DFT results

Task: estimate the BEEF-vdW result for orthorhombic intermetallic CaCu₄Al in #65.
Answer: average volume per atom 16.3 Å^3/atom

Task: estimate the r²SCAN result for inverse spinel Mg2SnO4 in Imma.
Answer: electron effective mass 0.33 mₑ